LaNiPoO6 (C2)
functional: r2SCAN+U
zz component of the La electric-field-gradient tensor in its principal axis system: -11.6 ×10²¹ V/m²
η_Q(La): 0.31
magnitude of C_Q(La): 57.6 MHz
highest La NQR frequency: 12.2 MHz
zz component of the Ni electric-field-gradient tensor in its principal axis system: -5.53 ×10²¹ V/m²
η_Q(Ni): 0.06

orthorhombic Fe3Mn3BaO11 (Cmcm, orthorhombic)
functional: r2SCAN+U
net magnetic moment μ: 0.28 μB/atom

tetragonal AuPd3Ca2As4 (P-4m2, tetragonal)
functional: DFT (r2SCAN)
DOS(E_F): 0.27 per eV per atom

monoclinic SnUNa2Te4 (P2/m, monoclinic)
functional: r2SCAN+rVV10 shifted to the HSE06 gap
n(0): 3.00
high-frequency dielectric constant: 8.98
refractive index at 589 nm: 3.39
static electronic birefringence: 0.467
birefringence at a wavelength of 589 nm: 0.665
E_onset (direct absorption, α = 1/μm): 1.39 eV

orthorhombic Al3AuZr3 (Cmcm, orthorhombic)
functional: DFT (r2SCAN)
bulk modulus K: 121 GPa

orthorhombic perovskite ZrSrO3 (Pnma, orthorhombic)
functional: DFT (r2SCAN)
square root of the 1D mean-square displacement of O at 0 K: 6.0 pm
square root of the 1D mean-square displacement of O at 300 K: 9.0 pm
square root of the 1D mean-square displacement of Sr at 0 K: 4.2 pm
square root of the 1D mean-square displacement of Sr at 300 K: 8.6 pm
square root of the 1D mean-square displacement of Zr at 0 K: 3.2 pm
square root of the 1D mean-square displacement of Zr at 300 K: 5.7 pm

rhombohedral Ca2SCl2 (R-3m, rhombohedral), scheme: MBD-FI, parts: layers
functional: HSE06+TS (on r2SCAN+rVV10's structures, with its gain from restacking)
interlayer binding energy at the HSE06+TS level: 25.1 meV/Å²

tetragonal AgCuZr4 (P4/mmm, tetragonal)
functional: DFT (r2SCAN)
zz component of the Cu electric-field-gradient tensor in its principal axis system: -3.33 ×10²¹ V/m²
η_Q(Cu): 0.00
magnitude of C_Q(Cu): 17.7 MHz
highest Cu NQR frequency: 8.85 MHz
zz component of the Ag electric-field-gradient tensor in its principal axis system: -4.75 ×10²¹ V/m²
η_Q(Ag): 0.00